Simulation summary

Co2Zr (space group Fd-3m)
functional: PBE
conventional cell volume: 328.0 Å³
number of formula units Z: 8

Ba2OBr2 (space group Ibam)
functional: r2SCAN+rVV10
conventional cell volume (Z = 4): 619.0 Å³

Ag6PtGa (space group P4/mmm)
functional: PET-MAD-S 1.6 (machine-learned potential)
conventional cell volume (Z = 1): 134.8 Å³

millerite (NiS) (space group R3m)
functional: SevenNet-l3i5 (machine-learned potential)
conventional cell volume (hexagonal axes): 248.2 Å³
number of formula units Z: 9

Cu2Ru2La3Ge4 (space group Immm)
functional: r2SCAN
conventional cell volume (22 atoms): 451.2 Å³

Ni2Pt3Fe2 (space group Cm)
functional: r2SCAN
conventional cell volume (Z = 2): 186.2 Å³

TiAl2SrO6 (space group P4/mmm)
functional: rigid-ion Morse (force field)
conventional cell volume (10 atoms): 103.5 Å³

ScZnS2 (space group R-3m)
functional: PBEsol
conventional cell volume (hexagonal axes): 203.1 Å³
number of atoms in the cell: 12
volume per atom: 16.92 Å³